Calculations on Hg4CdSe2Te3 [R3m] with DFT-PBEsol yield a cell volume V (hexagonal axes) of 965.2 Å³ and a number of formula units Z of 3.

With MACE-MPA-0 (machine-learned potential), we obtain for orthorhombic Ru2CoCu [Pmmm] a cell volume V of 50.49 Å³ and a number of atoms in the cell of 4.

With GFN1-xTB (tight binding), we obtain for GaAlP2 [Pmn21] a cell volume V of 175.4 Å³ and a number of formula units Z of 2.

Calculations on orthorhombic CdZnSeTe [Pmm2] with DFT-PBEsol yield a cell volume V (4 atoms) of 111.2 Å³.

With DFT (r2SCAN), we obtain for Nb4CoPt3Si4 [Pm] a cell volume V of 176.1 Å³, a number of atoms in the cell of 12 and a volume per atom of 14.68 Å³.

With PET-OMat-S+D3(BJ) (machine-learned potential), we obtain for monoclinic In3P2As [Cc] a cell volume V of 636.5 Å³ and a number of formula units Z of 4.

With TM, we obtain for rhombohedral Cu3S2 [R32] a cell volume V (hexagonal axes) of 217.8 Å³, a number of formula units Z of 3 and a volume per atom of 14.52 Å³.

Calculations on monoclinic SnSi3 [C2/m] with DFT (r2SCAN) yield a cell volume V of 374.7 Å³ and a number of formula units Z of 4.

Calculations on triclinic Mg4Hg2Te3S3 [P1] with DFT (r2SCAN) yield a cell volume V (Z = 1) of 344.0 Å³.

Calculations on orthorhombic SnGeSi [Imma] with PET-MAD-S 1.6 (machine-learned potential) yield a cell volume V (Z = 4) of 308.6 Å³.

With DFT (r2SCAN), we obtain for monoclinic silver antimonate [C2/m] a cell volume V of 282.8 Å³ and a number of formula units Z of 4.

Calculations on Si2B11P [Cm] with DFT (r2SCAN) yield a cell volume V of 268.8 Å³ and a number of atoms in the cell of 28.

Calculations on Mg2HfV [P4/m] with DFT (r2SCAN) yield a cell volume V (Z = 5) of 402.0 Å³.

With PET-MAD-S 1.6 (machine-learned potential), we obtain for monoclinic CdSc2In [C2/m] a cell volume V (8 atoms) of 176.4 Å³.

Calculations on orthorhombic Fe2B7 [Pbam] with DFT (r2SCAN) yield a cell volume V of 514.8 Å³, a number of atoms in the cell of 72 and a volume per atom of 7.150 Å³.

With r²SCAN+rVV10, we obtain for Ta2PtSe4S2 [C2/m] a cell volume V (18 atoms) of 387.2 Å³.

Calculations on LaPtGa3 [Fmm2] with HISS yield a cell volume V (Z = 4) of 399.1 Å³ and a volume per atom of 19.96 Å³.

With DFT-PBEsol, we obtain for Ir2NiCuAl6 [Amm2] a cell volume V of 270.7 Å³ and a number of atoms in the cell of 20.

With SevenNet-0 (machine-learned potential), we obtain for orthorhombic In2Al3P2As3 [Imm2] a cell volume V of 489.4 Å³, a number of atoms in the cell of 20 and a volume per atom of 24.47 Å³.

Calculations on Be2HgZnS4 [R3m] with DFT (r2SCAN) yield a cell volume V (hexagonal axes) of 439.1 Å³ and a number of formula units Z of 3.

With DFT (r2SCAN), we obtain for orthorhombic Ca2CuAl2 [Immm] a cell volume V of 229.9 Å³ and a number of atoms in the cell of 10.

With SevenNet-l3i5 (machine-learned potential), we obtain for orthorhombic Co5NiAl2 [Amm2] a cell volume V of 181.7 Å³, a number of atoms in the cell of 16 and a volume per atom of 11.36 Å³.

Calculations on m-hafnium dioxide with MACE-MPA-0+D3(BJ) (machine-learned potential) yield a cell volume V of 138.8 Å³ and a number of formula units Z of 4.

With PET-OMat-S+D3(BJ) (machine-learned potential), we obtain for triclinic KGaGeSeS3 [P1] a cell volume V of 190.4 Å³, a number of atoms in the cell of 7 and a volume per atom of 27.20 Å³.